Calculated properties

r2SCAN+SOC run on B2AsP in I-42d finished: undoped Seebeck coefficient (a, 600 K) = -237 μV/K, undoped Seebeck coefficient (a, 900 K) = -113 μV/K, undoped Seebeck coefficient (c, 600 K) = 222 μV/K, undoped Seebeck coefficient (c, 900 K) = 124 μV/K
HSE06+SOC run on IrSbSe4 in C2/m finished: undoped Seebeck coefficient (600 K) = 182 μV/K, undoped Seebeck coefficient (900 K) = 119 μV/K
HSE06+SOC run on Cu2ZnSiTe3S in Cm finished: undoped Seebeck coefficient (600 K) = -208 μV/K, undoped Seebeck coefficient (900 K) = -174 μV/K
HSE06+SOC run on HfZrTiNi2Pd2As4 in Pm finished: undoped Seebeck coefficient (best conducting, 300 K) = 8 μV/K, undoped Seebeck coefficient (best conducting, 600 K) = 20 μV/K, undoped Seebeck coefficient (best conducting, 900 K) = 29 μV/K, undoped Seebeck coefficient (second, 300 K) = -10 μV/K, undoped Seebeck coefficient (second, 600 K) = -36 μV/K, undoped Seebeck coefficient (second, 900 K) = -55 μV/K
r2SCAN+SOC run on Ba2SiTe4 in P21/m finished: undoped Seebeck coefficient (600 K) = 222 μV/K, undoped Seebeck coefficient (900 K) = 137 μV/K
HSE06+SOC run on Cu2ZnTiS4 in I-42m finished: undoped Seebeck coefficient (a, 900 K) = -246 μV/K, undoped Seebeck coefficient (c, 900 K) = 63 μV/K
r2SCAN+SOC run on Sr2PtTiO6 in I4/m (remark: The undoped crystal's own electrons and holes change the coefficient by 10 μV/K or more up to 10¹⁸ per cm³ at 900 K, and the second set's often at heavier doping and lower temperature too. Those values hang on the gap, and on giving electrons and holes the same relaxation time. r2SCAN usually makes a gap too narrow. HSE06 gives these bands a gap of 2.48 eV) finished: undoped Seebeck coefficient (600 K) = -839 μV/K, undoped Seebeck coefficient (900 K) = -595 μV/K
r2SCAN+SOC run on CaAl2C2 in P-3m1 (remark: The undoped crystal's own electrons and holes change the coefficient by 10 μV/K or more up to 10¹⁸ per cm³ at 900 K, and the second set's often at heavier doping and lower temperature too. Those values hang on the gap, and on giving electrons and holes the same relaxation time. r2SCAN usually makes a gap too narrow. HSE06 gives these bands a gap of 1.59 eV) finished: undoped Seebeck coefficient (600 K) = -379 μV/K, undoped Seebeck coefficient (900 K) = -283 μV/K